DFT results

Compound, Symmetry, Theory, E above hull [meV/atom], Cohesive energy of the solid [eV atom⁻¹], Density of states at the Fermi level [per eV per atom], Band-structure Sommerfeld coefficient γ_band [mJ/(mol K²)], Mass per unit volume [g/cc]
orthorhombic Al₂CoY, Cmcm, r2SCAN, 15, 4.50, 0.74, 6.92, 4.75